Ca$_2$AlCrF$_{10}$ (P$\bar{1}$), under 3 GPa by MACE-MPA-0 (machine-learned potential) => volume 13.6 Å³ per atom
MgIn2Se4 (Fd-3m) by r²SCAN => volume 26.0 Å³ per atom
CsGdSeS (P2/m) by r²SCAN0 => volume 31.6 Å³ per atom
MnCo$_2$ (Fd$\bar{3}$m) by PET-OMat-S (machine-learned potential) => volume 12.3 Å³ per atom